{"compound": "ZrAuIn", "space_group": "#194", "system": "Zr(Au)[0], vs. pure elements, 36 atoms/cell", "method": "PET-MAD-S 1.6 (machine-learned potential)", "E_f [eV]": 1.97}
{"compound": "AgCu(NH3)4(SCN)3", "space_group": "C2/m", "method": "DFT-HSE06", "largest unsigned sphere-projected magnetic moment among copper sites [Bohr magnetons]": 0.71}